Calculations on monoclinic EuCl2F in C2/c, no. 15 with r²SCAN yield an energy above the ground-state hull of 31 meV/atom, a cohesive energy per atom of 4.25 eV atom⁻¹ and a mass density of 4.59 g cm⁻³.
With r²SCAN+U, we obtain for tetragonal BaSmCuO5B in P4bm, no. 100 (remark: 4f levels left out) an energy above the ground-state hull of 0.0 meV/atom, a mass density of 6.53 g cm⁻³ and a net moment of the non-4f electrons of 0.00 μB per formula unit.
Calculations on orthorhombic LiKSb2Se4 in Cmcm, no. 63 with r²SCAN+rVV10 yield an energy above the ground-state hull of 34 meV/atom, a cohesive energy per atom of 3.10 eV atom⁻¹, a mass density of 4.81 g cm⁻³ and an E_form (SOC) of -0.725 eV atom⁻¹.
With r²SCAN, we obtain for Cs2HBO2 in Cmc21 an energy above the ground-state hull of 42 meV/atom, a cohesive energy per atom of 4.27 eV atom⁻¹ and a mass density of 4.24 g cm⁻³.
With r²SCAN, we obtain for orthorhombic ScNa2F5 in Cmcm, no. 63 an energy above the ground-state hull of 29 meV/atom, a cohesive energy per atom of 4.94 eV atom⁻¹ and a mass density of 2.48 g cm⁻³.
Calculations on RbPuCl5 in C2/c with r²SCAN+U yield an energy above the ground-state hull of 37 meV/atom and a mass density of 3.48 g cm⁻³.
Calculations on monoclinic MoMgO4 in C2/c, no. 15 with r²SCAN+rVV10 yield an energy above the ground-state hull of 45 meV/atom, a cohesive energy per atom of 5.69 eV atom⁻¹ and a mass density of 4.39 g cm⁻³.
Calculations on monoclinic C2HO2Br3 in C2/c, no. 15 with r²SCAN+rVV10 yield an energy above the ground-state hull of 170 meV/atom, a cohesive energy per atom of 3.92 eV atom⁻¹ and a mass density of 3.28 g cm⁻³.
Calculations on tetragonal SnFeZnO4 in P4_122, no. 91 with r²SCAN+U yield an energy above the ground-state hull of 0.0 meV/atom, a mass density of 6.14 g cm⁻³ and an E_form (SOC) of -1.747 eV atom⁻¹.
With r²SCAN+rVV10, we obtain for rhombohedral In2Mg3S6 in R3, no. 146 an energy above the ground-state hull of 78 meV/atom, a cohesive energy per atom of 3.87 eV atom⁻¹ and a mass density of 3.07 g cm⁻³.
Calculations on trigonal InSrNaBr6 in P-31c, no. 163 with r²SCAN+rVV10 yield an energy above the ground-state hull of 40 meV/atom, a cohesive energy per atom of 3.24 eV atom⁻¹ and a mass density of 4.04 g cm⁻³.
Calculations on Cs2(O2)Br in C2/m with r²SCAN+rVV10 yield an energy above the ground-state hull of 36 meV/atom, a cohesive energy per atom of 3.15 eV atom⁻¹ and a mass density of 3.85 g cm⁻³.